r²SCAN+rVV10 predicts that rhombohedral Al2O3(0001) with a K3P(0001) overlayer has a work of separation of 1.22 J/m², a shortest distance across of 2.42 Å and an interface dipole of -1.48 eV.
r²SCAN+rVV10 gives rhombohedral Al2O3(01-12) with a PbSb2O6(10-11) overlayer a work of separation of 1.67 J/m², a shortest distance across of 1.80 Å and an interface dipole of 0.455 eV.